Simulation summary

DFT (PBEsol) gives As4 Cd1 Ge1 Si1 Zn1 (No. 82) a volume of 23.1 Å³ per atom.
r2SCAN meta-GGA gives YCu4Al2 (I4/mmm) a volume of 14.7 Å³ per atom.